DFT results

GaInCaO4 (No. 91) | r2SCAN+U, scaled to measurement | energy of Mn²⁺'s emission from r2SCAN+U 1.61 eV
AgLi5S3 (No. 15) | r2SCAN meta-GGA | energy above hull 17 meV/atom | cohesive energy 3.44 eV/atom | density 2.72 g/cm³
PrPS (No. 62) | r2SCAN meta-GGA | mean Bader basin volume (Pr) 19.1 Å³ | mean Bader basin volume (P) 22.7 Å³ | mean Bader basin volume (S) 26.2 Å³
Au8FeMnSc2 (No. 139) | PET-OMat-S (machine-learned potential) | volume 17.7 Å³/atom
CaSi2/H-terminated diamond (110) contact | r2SCAN with HSE06 band edges (remark: this method failed its lab check) | electron barrier 4.32 eV | hole barrier 0.98 eV
InZn4Ag3La2 (No. 115) | r2SCAN meta-GGA | field gradient Vzz (La) 5.35 ×10²¹ V/m² | field gradient's asymmetry (La) 0.05 | quadrupole coupling size (La) 26.6 MHz | highest NQR line (La) 5.71 MHz | field gradient Vzz (In) -9.08 ×10²¹ V/m² | field gradient's asymmetry (In) 0.00
Ga2Au3Cu2 (No. 12) | r2SCAN meta-GGA | states at the Fermi level 0.28 per eV per atom
Sn6AuPdSb2 (No. 5), (100)-oriented surface, 17.4 Å thick | MGGAC | density of states within about 0.2 eV of the Fermi level 0.365 states/eV per atom
Al4BaO7 (No. 31), electron self-trapping | r2SCAN meta-GGA (remark: no self-trapped carrier was found) | trapping energy 0.00 eV
AlGeO3 (P-31m), (10-10) surface, 12.6 Å film | HSE06 hybrid DFT | surface energy 1.36 J/m2
AgCu3Zr8 (No. 123) | r2SCAN meta-GGA | mean Bader charge (Cu) -1.27 e | mean Bader charge (Ag) -1.16 e
Ga2ZrHf2 (No. 127) | r2SCAN meta-GGA | electrons per atom (filled shells, Hf 5d) 3.0 | band centre from the Fermi level (filled shells, Hf 5d) -1.51 eV | electrons per atom (filled shells, Zr 4d) 3.0 | band centre from the Fermi level (filled shells, Zr 4d) -1.21 eV | electrons per atom (filled shells, Ga 4s) 1.0 | band centre from the Fermi level (filled shells, Ga 4s) -6.62 eV
InScLiCa (No. 216) | DFT (PBEsol) | formation energy -0.25 eV/atom
Sr5Ge2N6 (No. 15), C_N, 8f site, fractional coordinates 0.22, 0.07, 0.44 | r2SCAN with HSE06 band edges | zero phonon line (hole capture at charge -1) 1.44 eV | relaxation energy (hole capture at charge -1) 0.61 eV | mean phonon energy (hole capture at charge -1) 48 meV | lower bound on the Huang Rhys factor (hole capture at charge -1) 12.6 | classical barrier to nonradiative capture (hole capture at charge -1) 0.28 eV | emission peak if radiative (hole capture at charge -1) 0.83 eV
film of crystalline TiN on amorphous ZrO2, with 7 interfacial O atoms per nm² | r2SCAN with HSE06 band edges (remark: a learned potential made the glass; doubtful) | hole barrier 2.879 eV
Cu2Mn3CrP6O24 (No. 1) | r2SCAN+U | magnetisation 0.028 T